First-principles data

hexagonal LaMgCu2 (P63/mmc) was studied in DFT-r2SCAN, where its average volume per atom equals 20.9 Å3/atom. Within DFT-r2SCAN, La4Cu2Au5 (P2/m) is found to have an imaginary dielectric function ε_2 (interband only) at 0.5 eV of 88, an imaginary dielectric function ε_2 (interband only) at 0.75 eV of 50, an imaginary dielectric function ε_2 (interband only) at 1 eV of 37, an imaginary dielectric function ε_2 (interband only) at 1.25 eV of 27, an imaginary dielectric function ε_2 (interband only) at 1.5 eV of 17 and an imaginary dielectric function ε_2 (interband only) at 2 eV of 11. monoclinic C8H6Br2O4 (P21/c) was studied in r²SCAN+SOC, where its E_g (r2SCAN+SOC) equals 1.31 eV. Within r²SCAN+rVV10, tetragonal BiOAt (P4/nmm) is found to have a 6s-projected electron count per Bi site in the occupied bands of 1.8, a band center ε_6s − E_VBM of occupied Bi states of -9.75 eV, a 6p-projected electron count per Bi site in the occupied bands of 1.6, a band center ε_6p − E_VBM of occupied Bi states of -4.21 eV, a 2p-projected electron count per O site in the occupied bands of 5.0 and a band center ε_2p − E_VBM of occupied O states of -3.87 eV. Within DFT-r2SCAN, MnFe2AlC (C2/m) is found to have a bare plasma frequency ω_pl of 2.58 eV, a root mean square (RMS) electron velocity on the Fermi surface of 3.07 ×10⁵ m/s, an interconnect figure of merit ρλ of 23.4 ×10⁻¹⁶ Ω m², a lowest free-carrier plasma energy of 2.32 eV, a largest principal plasma frequency of 2.91 eV and a ρλ along the most favorable axis of 18.1 ×10⁻¹⁶ Ω m². Zr2TeO6 (P21/c) was studied in DFT-r2SCAN, where its formation energy equals -2.83 eV atom⁻¹. La2Ru2GeSi (P4mm) was studied in DFT (LDA), where its average volume per atom equals 20.6 Å3/atom. trigonal Li2GaO2F (P-3m1) was studied in DFT-r2SCAN, where its formation energy equals -2.56 eV atom⁻¹. Within r²SCAN+SOC, holes in Ba3CaGe2O8 (P-3m1) (remark: The holes are so heavy that they may hop rather than move in bands, which the calculation assumes) is found to have an absolute Seebeck coefficient S(T = 300 K) at doping level N = 1e+18 cm⁻³ of 775 uV/K, an absolute Seebeck coefficient S(T = 300 K) at doping level N = 1e+19 cm⁻³ of 577 uV/K, an absolute Seebeck coefficient S(T = 300 K) at doping level N = 1e+20 cm⁻³ of 379 uV/K and an absolute Seebeck coefficient S(T = 300 K) at doping level N = 1e+21 cm⁻³ of 186 uV/K. HoYAc2O6 (P21/c) was studied in r²SCAN shifted to the HSE06 gap (remark: 4f levels left out), where its direct absorption onset at α = 1 μm⁻¹ equals 6.02 eV, its theoretical onset energy in excess of the band gap E_g equals 0.19 eV, its direct absorption onset at α = 10 μm⁻¹ equals 6.58 eV, its coefficient of direct absorption for 589 nm light equals 0.00 per μm and its limiting efficiency of a 0.5-micrometre-thick solar cell based on the direct absorption spectrum equals 0.0 %. cubic Nb6FeIn (Pm-3) was studied in DFT-r2SCAN, where its average volume per atom equals 17.7 Å3/atom. Within DFT-r2SCAN, HfH2S (Pmmn) is found to have a volumetric mass density of 8.25 g/cm^3, a cohesive energy (E_coh) of 4.40 eV atom⁻¹ and a DOS at the Fermi level of 0.006 per eV per atom. Within r²SCAN+U shifted to the HSE06 gap, NiPd(BO3)2 (R-3) is found to have a direct absorption onset at α = 1 μm⁻¹ of 3.18 eV, a theoretical onset energy in excess of the band gap E_g of 0.12 eV, a direct absorption onset at α = 10 μm⁻¹ of 3.27 eV, a coefficient of direct absorption for 589 nm light of 0.00 per μm and a limiting efficiency of a 0.5-micrometre-thick solar cell based on the direct absorption spectrum of 2.8 %. triclinic Zn2Co3O8 (P-1) was studied in r²SCAN+U, where its E_hull equals 148 meV/atom and its volumetric mass density equals 5.68 g/cm^3. monoclinic MnPt5 (C2/m) was studied in DFT-r2SCAN, where its bare plasma frequency ω_pl equals 4.87 eV, its root mean square (RMS) electron velocity on the Fermi surface equals 3.58 ×10⁵ m/s, its interconnect figure of merit ρλ equals 8.92 ×10⁻¹⁶ Ω m², its lowest free-carrier plasma energy equals 3.70 eV, its largest principal plasma frequency equals 5.59 eV and its ρλ along the most favorable axis equals 6.97 ×10⁻¹⁶ Ω m². orthorhombic Ba2GaBi3 (Pmm2) was studied in r²SCAN+rVV10, where its real part of the dielectric constant at a wavelength of 633 nm equals 5.1 and its optical dielectric constant (imaginary part, 633 nm) equals 15. Within r²SCAN+rVV10, a-Zn0.5Ga0.23Sn0.15W0.12Ox (remark: a learned potential made the glass; this method failed its lab check; its conductivities tend to be low) is found to have a thermal conductivity (Allen-Feldman, 100 K) of 0.424 W/m-K, a thermal conductivity (Allen-Feldman, 150 K) of 0.549 W/m-K, a thermal conductivity (Allen-Feldman, 200 K) of 0.631 W/m-K, a thermal conductivity (Allen-Feldman, 250 K) of 0.687 W/m-K, a thermal conductivity (Allen-Feldman, 400 K) of 0.775 W/m-K and a thermal conductivity (Allen-Feldman, 500 K) of 0.802 W/m-K. Within DFT-r2SCAN, GdLuO3 (Pba2) is found to have a bulk modulus K of 152 GPa. hexagonal CsPuO2(CO3) (P63/mmc) was studied in DFT-r2SCAN, where its electron eff. mass (ab plane) equals 6.6 m₀. orthorhombic MoSe2Cl12 (Fdd2) was studied in r²SCAN+U+rVV10, where its spontaneous magnetization equals 0.061 T. Within r²SCAN with HSE06 band edges, an antimony atom occupying a tin lattice site (Sb(Sn)) in monoclinic KSnPS4 (P21/c) is found to have a transition level ε(+/0) measured from the VBM of 1.63 eV, a donor ionization energy (+/0) of 0.93 eV, an acceptor ionization energy (0/−) of 1.69 eV and a transition level ε(0/−) measured down from the CBM of 0.87 eV. Within r²SCAN+rVV10, K2UCl8 (C2/m) is found to have a b-axis hole effective mass of 16 m₀, a m_h at 13° to [100] of 21 m₀ and a hole effective mass at 13° from the c* axis of 26 m₀. orthorhombic Sr2NiPdAs4 (Amm2) was studied in DFT-r2SCAN, where its bulk modulus K equals 77 GPa. tetragonal Pd5Cu4 (I4/mmm) was studied in DFT-r2SCAN, where its electron–phonon mass-enhancement parameter λ equals 0.14, its relative contribution of the three lowest phonon branches to λ equals 28 %, its superconducting T_c equals 0.00 K, its superconducting Tc from anisotropic theory equals 0.00 K, its electronic heat capacity coefficient renormalised by electron-phonon coupling equals 15 mJ/(K² mol of formula units) and its total DOS at the Fermi level (both spins) equals 0.62 per eV per atom. Within DFT-r2SCAN, the Y 3d core level of tetragonal YOF (P4/nmm) (reference: yttrium, in space group 194) is found to have an E_B measured from E_VBM of 155.38 eV, a shift in binding energy of -0.42 eV, a core-level binding energy shift due to initial-state effects of -3.08 eV and a final-state contribution to the core-level shift of 2.66 eV. the (10-10) trigonal Na2UF6 surface (P-3) (a half-occupied layer of Na termination above 2 F, from the bulk band edges) was studied in DFT-HSE06, where its surface electron affinity (EA) equals 2.24 eV. hexagonal Ti7CrGa4 (P63/mmc) (double counting: fixed, bands: pbesol, kelvin: 600) was studied in PBEsol+DMFT at 600 K with a fixed double counting, where its proportion of states on the magnetic ions at the poorer edge of the DMFT band gap, defined as 0 if the gap is absent or set by a broad band equals 0.00 %. Within r²SCAN+rVV10, W(110)/WO2(100) is found to have an ideal work of separation (W_sep) of 2.89 J m⁻², a work of adhesion (limited to the metal's work of cohesion) of 2.89 J m⁻², an equilibrium contact angle of 105 degrees and an equilibrium interfacial distance d_0 of 1.81 angstrom. the (101) L10 PdAg surface was studied in DFT-r2SCAN, where its surface formation energy equals 1.20 J m⁻². Within DFT-r2SCAN, monoclinic PaNpPu2S4 (P2/m) is found to have a spontaneous magnetization of 0.22 T and a spin polarization at E_F of 2 %. Within DFT-HSE06, rhombohedral BiScTe3 (R3m) is found to have a theoretical VBM–CBM gap of 1.10 eV. Within MGGAC, orthorhombic Al3BP2As2 (Pmm2) is found to have a hole conductivity effective mass (directional harmonic mean) of 0.379 m₀.